Calculated properties

| compound | space group | case | functional | high-frequency dielectric constant used as input to AMSET |
|---|---|---|---|---|
| CsNbCl6 | R-3 | temperature: 300, bands: hse06, carriers: holes, doping: 19 | perturbation theory (r²SCAN) | 3.5 |
| AlPN2 | Cc | temperature: 300, bands: hse06, carriers: holes, doping: 19 | perturbation theory (r²SCAN) | 4.4 |
| Ba2AsI | No. 166 | - | perturbation theory (r²SCAN) | 5.5 |
| LiAsSeS | Cc | - | perturbation theory (r²SCAN) | 12.8 |